compound & symmetry & method & result \\
\hline
LaCoSi2 & Cmcm & r²SCAN & rigidity modulus 62 GPa; E-modulus 155 GPa \\
Bi2FeInO6 & Pc, No. 7 & r2SCAN+U & rigidity modulus 51 GPa; E-modulus 130 GPa \\
CdGa2SnAs4 & I-42m & r2SCAN+rVV10 & rigidity modulus 34.2 GPa; E-modulus 87.3 GPa; transverse contraction ratio 0.28; volumetric mass density 5.54 g/cm³; hydrostatic bulk modulus 65.3 GPa; A^U 0.56 \\
CaYMgAl & F-43m & r²SCAN & rigidity modulus 31.8 GPa; E-modulus 77.1 GPa; transverse contraction ratio 0.21; volumetric mass density 2.86 g/cm³; hydrostatic bulk modulus 45.1 GPa; A^U 1.6 \\
LaMgRuIn3 & Pmma, No. 51 & r²SCAN & rigidity modulus 35.2 GPa; E-modulus 90.6 GPa; transverse contraction ratio 0.29; volumetric mass density 7.36 g/cm³; hydrostatic bulk modulus 70.2 GPa; A^U 0.94 \\
ordered Sc0.8Ga0.2N & I4/m, No. 87 & r²SCAN & rigidity modulus 145 GPa; E-modulus 355 GPa \\
C12H15ClN2OS & P-1, No. 2 & r2SCAN+rVV10 & rigidity modulus 5.0 GPa; E-modulus 13.3 GPa; transverse contraction ratio 0.31; volumetric mass density 1.42 g/cm³; hydrostatic bulk modulus 11.1 GPa; A^U 2.6 \\
Ti5Pt3 & P-4m2, No. 115 & r²SCAN & rigidity modulus 82.1 GPa; E-modulus 215 GPa; transverse contraction ratio 0.31; volumetric mass density 11 g/cm³; hydrostatic bulk modulus 189 GPa; A^U 0.23 \\
FePdAgAu & P4mm & r²SCAN & rigidity modulus 42.2 GPa; E-modulus 115 GPa; transverse contraction ratio 0.37; volumetric mass density 12.5 g/cm³; hydrostatic bulk modulus 144 GPa; A^U 0.62 \\
Ca3SnSe4 & R-3m, No. 166 & r²SCAN & rigidity modulus 33 GPa; E-modulus 83 GPa \\
LaNi3Ga4 & P4/mmm & r²SCAN & rigidity modulus 35.1 GPa; E-modulus 95.1 GPa; transverse contraction ratio 0.36; volumetric mass density 7.55 g/cm³; hydrostatic bulk modulus 110 GPa; A^U 1.5 \\
Sc2Se2S & Immm, No. 71 & r²SCAN & rigidity modulus 37.7 GPa; E-modulus 92.4 GPa; transverse contraction ratio 0.23; volumetric mass density 4.01 g/cm³; hydrostatic bulk modulus 53.7 GPa; A^U 0.77 \\
C16H20Cl2NiO10 & P-1, No. 2 & r2SCAN+rVV10 & rigidity modulus 6.7 GPa; E-modulus 17.6 GPa; transverse contraction ratio 0.31; volumetric mass density 1.75 g/cm³; hydrostatic bulk modulus 13.4 GPa; A^U 5.7 \\